Calculated properties

compound  space group  system  theory  MLIP harmonic C_V(298 K) [J/(mol K)]
Ca3MgGe5O14  P321  -  a learned potential, harmonic, at constant volume, on a structure that the potential relaxed and DFT didn't  416
B1 C1 Y1  C2/m, no. 12  -  a learned potential, harmonic, at constant volume, on a structure that the potential relaxed and DFT didn't  52.8
Ba3 Na1 Nd2 Zn12  Imm2, no. 44  -  a learned potential, harmonic, at constant volume, on a structure that the potential relaxed and DFT didn't  439
Au3 La3 Sb4  I-43d, no. 220  -  PET-MAD, harmonic, at constant volume, on a structure that the potential relaxed and DFT didn't  245
Au3 Li2 Mg1  P4/mmm, no. 123  element: Au  a learned potential, harmonic, at constant volume, on a structure that the potential relaxed and DFT didn't  135.0
Os1 Zr5  C2/m, no. 12  -  a learned potential, harmonic, at constant volume, on a structure that the potential relaxed and DFT didn't  144.0
Ca2 I1 Li1 O6  R-3, no. 148  -  a learned potential, harmonic, at constant volume, on a structure that the potential relaxed and DFT didn't  187
SrCaIBr3  P21  -  a learned potential, harmonic, at constant volume, on a structure that the potential relaxed and DFT didn't  145.8